Calculated properties

r2SCAN+rVV10 gives glassy titanium silicon yttrium tantalum oxide (Si/(Ti+Si+Y+Ta) = 0.13, Y/(Ti+Si+Y+Ta) = 0.13, Ta/(Ti+Si+Y+Ta) = 0.07) (remark: a learned potential made the glass) a ρ of 4.253 g/cm³, a tensile modulus of 107.180 GPa, an average cation coordination of 5.537, an average distance between bonded atoms of 1.977 Å and a formation energy E_f of -3.303 eV per atom.
r²SCAN predicts that MgCd4S3Se2 in R3m has a mass density of 4.604 g/cm³, an average nearest-neighbor distance of 2.554 Å, a lattice parameter along the a axis of 4.204 Å, a c of 51.46 Å and an avg. NN distance at the Mg site (4 neighbors) of 2.565 Å.
optB86b-vdW gives K2HgO2 in I4/mmm a mass density of 4.89 g/cm³ and an energy relative to competing phases of -225 meV/atom.
r²SCAN predicts that orthorhombic CuMg2 in No. 70 has a mass density of 3.52 g/cm³, an energy relative to competing phases of -34 meV/atom, an E_coh of 2.54 eV per atom and a DOS at the Fermi level of 0.28 per eV per atom.
r2SCAN+rVV10 predicts that skutterudite As3Co in No. 204 has a mass density of 6.91 g/cm³, an energy relative to competing phases of -74 meV/atom and an E_coh of 3.84 eV per atom. Measurements on it find a density of 6.7298 g/cm³ (300 K).
r²SCAN gives monoclinic Ba2CuTe3 in No. 14 a mass density of 5.51 g/cm³, an energy relative to competing phases of 23 meV/atom, an E_coh of 3.88 eV per atom and a DOS at the Fermi level of 0.18 per eV per atom.
r²SCAN predicts that Pd3Te8 in R-3m has a mass density of 7.78 g/cm³, an energy relative to competing phases of 48 meV/atom, an E_coh of 2.99 eV per atom and a DOS at the Fermi level of 0.52 per eV per atom.
r²SCAN predicts that rhombohedral Si5Y in No. 166 has a mass density of 3.12 g/cm³, an energy relative to competing phases of 44 meV/atom, an E_coh of 4.85 eV per atom and a DOS at the Fermi level of 0.17 per eV per atom.
r2SCAN+rVV10 gives tetragonal Nd5SbTe4 in No. 87 a mass density of 7.06 g/cm³, an energy relative to competing phases of 0 meV/atom and a DOS at the Fermi level of 0.53 per eV per atom.
r²SCAN gives Hf3CuSi3 in C2/m a mass density of 10.08 g/cm³, an energy relative to competing phases of 8 meV/atom, an E_coh of 6.08 eV per atom and a DOS at the Fermi level of 0.33 per eV per atom.
PBEsol gives orthorhombic CoFe2Ir7Ni2 in No. 65 ((1,1) superlattice) a mass density of 17.80 g/cm³, an average nearest-neighbor distance of 2.548 Å, a lattice parameter along the a axis of 5.267 Å, a unit-cell parameter b of 15.61 Å, a c of 3.707 Å and an average nearest-neighbor distance around Fe (CN = 12) of 2.599 Å.
r²SCAN gives rhombohedral C3N6Sc2 in No. 167 a mass density of 2.35 g/cm³, an energy relative to competing phases of -66 meV/atom and an E_coh of 6.29 eV per atom.
r2SCAN+rVV10 predicts that amorphous Hf71Y19Si10 oxide (remark: a learned potential made the glass) has a ρ of 8.05 g/cm³.
r²SCAN predicts that TaNb2N3 in P-62c has a mass density of 9.912 g/cm³, an average nearest-neighbor distance of 2.089 Å, a lattice parameter along the a axis of 5.218 Å, a c of 5.808 Å, an average nearest-neighbor distance around Ta (CN = 3) of 2.166 Å and an average nearest-neighbor distance around Nb (CN = 3) of 2.108 Å.
r²SCAN predicts that orthorhombic Co2HoIn in No. 51 has a mass density of 9.25 g/cm³.
r2SCAN+rVV10 gives trigonal Al2O5Sn in No. 164 a mass density of 4.31 g/cm³, an energy relative to competing phases of 324 meV/atom and an E_coh of 5.66 eV per atom.